{"compound": "C14 MgIr2", "method": "r2SCAN meta-GGA", "volume of the conventional unit cell (Z = 4) [Å³]": 193.9, "volume per atom [Å³]": 16.16}
{"compound": "ordered Mg1.5Cd0.5Hf2Co3", "space_group": "Pm", "method": "HSE06 hybrid DFT", "volume of the conventional unit cell (14 atoms) [Å³]": 223.0}
{"compound": "MnTiF6", "space_group": "Fm-3m", "method": "GGA-PBEsol", "volume of the conventional unit cell [Å³]": 493.7, "number of formula units Z": 4}
{"compound": "YThBe2Si2", "space_group": "P-3m1", "method": "r2SCAN meta-GGA", "volume of the conventional unit cell [Å³]": 109.9, "number of formula units Z": 1}
{"compound": "PtCu2Al3", "space_group": "P-3m1", "method": "r2SCAN meta-GGA", "volume of the conventional unit cell [Å³]": 80.47, "number of atoms in the cell": 6}
{"compound": "Fe4CoNi", "space_group": "Pm", "method": "EAM (force field)", "volume of the conventional unit cell (6 atoms) [Å³]": 69.27, "volume per atom [Å³]": 11.55}
{"compound": "MgY2ZnCd3", "space_group": "Cm", "method": "PET-MAD-S 1.6 (machine-learned potential)", "volume of the conventional unit cell [Å³]": 323.5, "number of atoms in the cell": 14}
{"compound": "Ga6Te3SeS2", "space_group": "Cm", "method": "r2SCAN+D3(BJ)", "volume of the conventional unit cell (Z = 2) [Å³]": 655.0}
{"compound": "MnPd2Co3", "space_group": "C2/m", "method": "r2SCAN meta-GGA", "volume of the conventional unit cell (12 atoms) [Å³]": 157.8, "volume per atom [Å³]": 13.15}
{"compound": "ZrCo2Ni4", "space_group": "I4/mmm", "method": "PET-OMat-S (machine-learned potential)", "volume of the conventional unit cell [Å³]": 171.8, "number of formula units Z": 2, "volume per atom [Å³]": 12.27}
{"compound": "Sc2Sb", "space_group": "P4/nmm", "method": "GGA-PBEsol", "volume of the conventional unit cell (6 atoms) [Å³]": 134.8, "volume per atom [Å³]": 22.47}
{"compound": "KYS2", "space_group": "R-3m", "method": "PET-MAD-S 1.6 (machine-learned potential)", "volume of the conventional unit cell (hexagonal axes, 12 atoms) [Å³]": 311.0}